Simulation summary

β-sodium azide | PET-OMat-S (machine-learned potential) | lowest optical phonon at the zone centre (negative if imaginary): 120.3 cm⁻¹
zinc phosphorus triselenide (Zn2P2Se6) (space group P-31m) | a fit to the RPA's screening (on r2SCAN's bands) | inverse range of the screening: 1.24 Å⁻¹
Eu2SnCl6 (space group I4/mmm) | r2SCAN+rVV10 | quadrupole splitting of ¹¹⁹Sn: 0.11 mm/s
HgTl2 (space group I4/mmm) | r²SCAN | net magnetic moment: 0.0 μB per atom
YbSbO4 (space group P2/c) | r²SCAN | density: 7.96 g/cm³ | energy above competing phases: 26 meV/atom | cohesive energy: 5.07 eV/atom
Li2SnSiS4 (space group Cm) | r2SCAN+rVV10 | volume: 20 Å³ per atom
IrCuAl4 (space group I422) | PET-OMAD-S (machine-learned potential) | bulk modulus: 125 GPa
Hf2Rh (space group I4/mcm) | r²SCAN | net magnetic moment: 0.0 μB per atom
CsAu2Bi (space group P4/nmm) | HSE | theoretical least direct gap: 1.77 eV
CsInSn2Br6 (space group Pmc2_1) | r2SCAN+rVV10 | density: 4.49 g/cm³ | energy above competing phases: 47 meV/atom | cohesive energy: 2.98 eV/atom
Mn5FeAl2 (space group P-4m2) | r2SCAN+rVV10 | volume: 13 Å³ per atom
TaWNb2 (space group F-43m) | GGA-PBEsol | resistivity at 300 K: 9 μΩ cm